Compound; Space group; Functional; Result
ordered Mg₀.₅Zn₀.₅SiP₂; I4̄, no. 82; Boltzmann equation in the hybrid HSE06; "relative weight of the Wigner coherence term in κ_lat at 300 K (BTE with the HSE06 hybrid functional) 0.58 %; max-to-min anisotropy ratio of the phonon thermal conductivity at 300 K from HSE06 BTE calculations 1.00; HSE06 Boltzmann-transport lattice thermal conductivity κ_l along the poorest-conducting direction at 300 K 19.54 W/mK; HSE06-BTE average phonon linewidth normalized by frequency at 300 K 0.69 %; Tr(κ_ph)/3 at 300 K at the HSE06 level 19.55 W/mK"
silver cadmium aluminum sulfide AgCd₂AlS₄; I4̄2m, no. 121; Boltzmann equation in the hybrid HSE06; "relative weight of the Wigner coherence term in κ_lat at 300 K (BTE with the HSE06 hybrid functional) 3.19 %; max-to-min anisotropy ratio of the phonon thermal conductivity at 300 K from HSE06 BTE calculations 1.05; HSE06 Boltzmann-transport lattice thermal conductivity κ_l along the poorest-conducting direction at 300 K 2.73 W/mK; HSE06-BTE average phonon linewidth normalized by frequency at 300 K 2.52 %; average κ_L at 300 K (HSE06, BTE) 2.82 W/mK; orientation-averaged phonon thermal conductivity at 300 K for a crystallite size of 20 nm, calculated with the HSE06 hybrid functional 0.805 W/mK"
Li5NbO5; C2/m; Boltzmann equation in the hybrid HSE06; "relative weight of the Wigner coherence term in κ_lat at 300 K (BTE with the HSE06 hybrid functional) 23.32 %; max-to-min anisotropy ratio of the phonon thermal conductivity at 300 K from HSE06 BTE calculations 2.32; HSE06 Boltzmann-transport lattice thermal conductivity κ_l along the poorest-conducting direction at 300 K 2.31 W/mK; HSE06-BTE average phonon linewidth normalized by frequency at 300 K 6.71 %; average κ_L at 300 K (HSE06, BTE) 3.41 W/mK; orientation-averaged phonon thermal conductivity at 300 K for a crystallite size of 20 nm, calculated with the HSE06 hybrid functional 2.5 W/mK"
Y3ScO6; R-3; Boltzmann equation in the hybrid HSE06; "relative weight of the Wigner coherence term in κ_lat at 300 K (BTE with the HSE06 hybrid functional) 4.00 %; max-to-min anisotropy ratio of the phonon thermal conductivity at 300 K from HSE06 BTE calculations 1.10; HSE06 Boltzmann-transport lattice thermal conductivity κ_l along the poorest-conducting direction at 300 K 11.40 W/mK; HSE06-BTE average phonon linewidth normalized by frequency at 300 K 1.50 %; Tr(κ_ph)/3 at 300 K at the HSE06 level 12.2 W/mK"